Calculated properties

We ran r²SCAN+rVV10 with HSE06 band edges on the H interstitial in InSb$_{2}$S$_{4}$Cl (space group C2/m) (in the growth that favours it most) (remark: further charges may be stable) and found that its formation energy with Fermi level in mid gap is 0.90 eV.

We ran r2SCAN on substitutional Sn on the Si site complexed with substitutional Ga on the Si site in quartz (silica) (space group P3$_{2}$21) (remark: the host may rearrange around Ga_Si–Sn_Si(+1)) and found that its transition level above valence band (+1/0) is -0.21 eV.

We ran PBEsol+D3(BJ) on SnCdRb$_{2}$Br$_{6}$ (space group R3) (remark: doubtful: it includes the strain energy of another functional's geometry) and found that its formation energy is -1.4 eV/atom.

When NiIrZrLi (space group F$\bar{4}$3m) is calculated with HSE06, the computed band gap is 0.0 eV.

When AlSmGe (space group I4$_{1}$md) is calculated with r2SCAN, the resistivity times mean free path along worst axis is 286 ×10⁻¹⁶ Ω m².

When spinel magnesium orthogermanate is calculated with HSE06, the computed band gap is 5.2 eV. Experimentally, Mg2GeO4 (spinel, Fd-3m) has an optical gap of 5.1 eV (film, spectroscopic ellipsometry).

We ran r2SCAN on W$_{2}$Sc$_{5}$C$_{7}$ (space group Cmmm) and found that its elastic constant (C44) is 131 GPa, its elastic constant (C55) is 66.1 GPa and its elastic constant (C66) is 93.9 GPa.

When C$_{11}$H$_{10}$F$_{3}$IN$_{2}$O$_{3}$S (space group P$\bar{1}$) is calculated with r²SCAN+rVV10, the energy above hull is 313 meV/atom, the cohesive energy is 4.71 eV/atom, the density is 2.04 g/cm³ and the formation energy with spin-orbit coupling is -0.405 eV/atom.